Calculated properties

MoO4Ta (space group P2_1/c) / PBEsol (remark: other calculations of this phase find no net moment) / magnetic moment 2.83 μB per formula unit
Mn2O5Sb2 (space group P-3m1) / rev-vdW-DF2 (remark: another spin order may be lower) / magnetic moment 9.97 μB per formula unit
BaP2Pd2 (space group I4/mmm) / r²SCAN+rVV10 / magnetic moment 0.00 μB per formula unit
Mg2Pb (space group P-62m) / r2SCAN / magnetic moment 0.00 μB per formula unit
F5Sr2 (space group Ibam) / r²SCAN+rVV10 (remark: the magnetic order is undecided) / magnetic moment 1.00 μB per formula unit
Ba2Hg3I2O4 (space group C2/m) / r2SCAN / magnetic moment 0.00 μB per formula unit
HfTe6Zn4 (space group P-3m1) / r2SCAN / magnetic moment 0.00 μB per formula unit
CrGe3O9Rb2 (space group R3) / PBE+U (remark: another spin order may be lower) / magnetic moment 2.00 μB per formula unit
In2Se3 (space group P6_3mc) / r²SCAN+rVV10 / magnetic moment 0.00 μB per formula unit
Sc4CoZn3 (space group P4/mmm) / r2SCAN / magnetic moment 0.00 μB per formula unit
LiSr2AlAs2Se (space group P2/m) / r2SCAN / magnetic moment 0.00 μB per formula unit
STi2Zr (space group P4_2/n) / r2SCAN / magnetic moment 0.00 μB per formula unit
Cr4MnS8V (space group Pm) / r2SCAN (remark: the magnetic order is undecided) / magnetic moment 0.00 μB per formula unit
B2Ca2MnO6 (space group P2_1/c) / PBE+U / magnetic moment 0.00 μB per formula unit
YMnFeGe2 (space group I-4m2) / PBEsol (remark: other calculations of this phase find no net moment) / magnetic moment 2.96 μB per formula unit
Pd2Sn (space group Pnma) / r2SCAN / magnetic moment 0.00 μB per formula unit
CdF6In2Mn (space group Fm-3m) / r2SCAN (remark: not the ground state) / magnetic moment 5.0 μB per formula unit
CrF12Na6 (space group P-1) / r2SCAN (remark: the magnetic order is undecided) / magnetic moment 0.00 μB per formula unit
Fe2Mn3O24P6Sn (space group P1) / r²SCAN+U / magnetic moment 5.00 μB per formula unit
BiLaRh (space group Pnma) / PBE / magnetic moment 0.00 μB per formula unit
BiBrF7Ta (space group P1) / r2SCAN / magnetic moment 0.00 μB per formula unit
As3GaIn2Mg3Se3 (space group Pm) / r2SCAN / magnetic moment 0.00 μB per formula unit
L21 GaMn2V / r²SCAN+D4 / magnetic moment 4.41 μB per formula unit
Na2Se4SiZn (space group I-4) / r²SCAN+rVV10 / magnetic moment 0.00 μB per formula unit
CuO3Pd (space group P-1) / r²SCAN+U / magnetic moment 0.00 μB per formula unit
AgI5PdRb2 (space group P4/mmm) / r²SCAN+rVV10 / magnetic moment 0.00 μB per formula unit
OSnU (space group P4/nmm) / HSE06+D3 (remark: the magnetic order is undecided) / magnetic moment 2.78 μB per formula unit
PoSr (space group Fm-3m) / r²SCAN+rVV10 / magnetic moment 0.00 μB per formula unit
FeNi4Pt2 (space group R-3m) / RPBE (remark: another spin order may be lower) / magnetic moment 6.0 μB per formula unit
Be3N3Sc (space group P-31m) / r2SCAN / magnetic moment 0.00 μB per formula unit
NiO2 (space group Pa-3) / r²SCAN+U / magnetic moment 0.00 μB per formula unit
Al2BiSb (space group I-42d) / r²SCAN+rVV10 / magnetic moment 0.00 μB per formula unit